DFT results

compound; symmetry; functional; result
hexagonal Nb-Co-Al compound Nb₂CoAl₃; P6₃/mmc; DFT-r2SCAN; "ħω_p (intraband, unscreened) 2.35 eV; lowest plasmon frequency 18.74 eV; solar absorptivity of the opaque material 43 %; T_lum (film thickness 10 nm) 21 %; width of the hyperbolic frequency range 0.00 eV; interband ε2 averaged over 800–2500 nm 42"
monoclinic Ca-Pd-Zn compound Ca₄Pd₂Zn₃; C2/m; DFT-r2SCAN; "ħω_p (intraband, unscreened) 3.70 eV; lowest bare plasma energy over all polarisations 3.15 eV; lowest plasmon frequency 10.28 eV; Q_LSP (−ε′/ε″) at 633 nm 1.2; solar absorptivity of the opaque material 32 %; T_lum (film thickness 10 nm) 46 %"
tetragonal Y₂Pt₄Ge₃Sb; P4̄m2; DFT-r2SCAN; "ħω_p (intraband, unscreened) 4.04 eV; lowest bare plasma energy over all polarisations 3.57 eV; lowest plasmon frequency 15.61 eV; solar absorptivity of the opaque material 46 %; T_lum (film thickness 10 nm) 29 %; width of the hyperbolic frequency range 0.00 eV"
orthorhombic platinum antimonide Pt₃Sb; Cmmm; DFT-r2SCAN; "ħω_p (intraband, unscreened) 4.15 eV; lowest bare plasma energy over all polarisations 4.00 eV; lowest plasmon frequency 15.10 eV; solar absorptivity of the opaque material 42 %; T_lum (film thickness 10 nm) 12 %; width of the hyperbolic frequency range 0.00 eV"
Y3TiPt12; P4/mmm; DFT-r2SCAN; "ħω_p (intraband, unscreened) 3.74 eV; lowest bare plasma energy over all polarisations 3.33 eV; lowest plasmon frequency 12.69 eV; solar absorptivity of the opaque material 43 %; T_lum (film thickness 10 nm) 13 %; width of the hyperbolic frequency range 0.00 eV"
In5Ga2Sn2; C2/m; DFT-r2SCAN; "ħω_p (intraband, unscreened) 5.65 eV; lowest bare plasma energy over all polarisations 5.02 eV; lowest plasmon frequency 12.06 eV; Q_LSP (−ε′/ε″) at 633 nm 1.1; solar absorptivity of the opaque material 19 %; T_lum (film thickness 10 nm) 13 %"
AgAu4Ga2; C2/m; DFT-r2SCAN; "ħω_p (intraband, unscreened) 5.84 eV; lowest bare plasma energy over all polarisations 5.12 eV; Q_LSP (−ε′/ε″) at 633 nm 0.62; solar absorptivity of the opaque material 29 %; T_lum (film thickness 10 nm) 20 %; width of the hyperbolic frequency range 0.00 eV"
tetragonal Nb-Mo compound NbMo₂; I4/mmm; DFT-r2SCAN; "ħω_p (intraband, unscreened) 7.29 eV; lowest bare plasma energy over all polarisations 6.80 eV; lowest plasmon frequency 11.09 eV; Q_LSP (−ε′/ε″) at 633 nm 0.03; solar absorptivity of the opaque material 34 %; T_lum (film thickness 10 nm) 15 %"
tetragonal Ba₅Si₃F; I4/mcm; DFT-r2SCAN; "ħω_p (intraband, unscreened) 1.74 eV; lowest bare plasma energy over all polarisations 0.72 eV; lowest plasmon frequency 8.79 eV; solar absorptivity of the opaque material 60 %; T_lum (film thickness 10 nm) 36 %; width of the hyperbolic frequency range 0.22 eV"
Dy4Sb3; I-43d; r²SCAN+rVV10; "ħω_p (intraband, unscreened) 2.38 eV; lowest plasmon frequency 15.46 eV; solar absorptivity of the opaque material 54 %; T_lum (film thickness 10 nm) 43 %; interband ε2 averaged over 800–2500 nm 21"
ScMg3Zn8; R3m; DFT-r2SCAN; "ħω_p (intraband, unscreened) 4.42 eV; lowest bare plasma energy over all polarisations 4.33 eV; lowest plasmon frequency 12.50 eV; Q_LSP (−ε′/ε″) at 633 nm 0.49; solar absorptivity of the opaque material 27 %; T_lum (film thickness 10 nm) 14 %"
orthorhombic Ca-Ni-Pd-Al compound CaNiPdAl₅; Imm2; DFT-r2SCAN; "ħω_p (intraband, unscreened) 4.93 eV; lowest bare plasma energy over all polarisations 4.63 eV; lowest plasmon frequency 14.84 eV; Q_LSP (−ε′/ε″) at 633 nm 0.09; solar absorptivity of the opaque material 38 %; T_lum (film thickness 10 nm) 23 %"
tetragonal Y-Sc-Pd compound YSc₂Pd₂; P4/mbm; DFT-r2SCAN; "ħω_p (intraband, unscreened) 2.48 eV; lowest bare plasma energy over all polarisations 2.08 eV; lowest plasmon frequency 10.20 eV; Q_LSP (−ε′/ε″) at 633 nm 0.30; solar absorptivity of the opaque material 42 %; T_lum (film thickness 10 nm) 35 %"
monoclinic Cu-Sn compound Cu₆Sn₅; C2/c; DFT-r2SCAN; "ħω_p (intraband, unscreened) 5.87 eV; lowest bare plasma energy over all polarisations 5.60 eV; lowest plasmon frequency 14.40 eV; Q_LSP (−ε′/ε″) at 633 nm 0.99; solar absorptivity of the opaque material 22 %; T_lum (film thickness 10 nm) 17 %"
tetragonal Ti-Zn-Al compound TiZnAl₂; P4/mmm; DFT-r2SCAN; "ħω_p (intraband, unscreened) 5.13 eV; lowest bare plasma energy over all polarisations 5.00 eV; lowest plasmon frequency 16.08 eV; solar absorptivity of the opaque material 47 %; T_lum (film thickness 10 nm) 19 %; width of the hyperbolic frequency range 0.00 eV"
Fe5Co4; I4/mmm; DFT-r2SCAN; "ħω_p (intraband, unscreened) 6.83 eV; lowest bare plasma energy over all polarisations 6.73 eV; lowest plasmon frequency 6.97 eV; Q_LSP (−ε′/ε″) at 633 nm 0.10; solar absorptivity of the opaque material 36 %; T_lum (film thickness 10 nm) 26 %"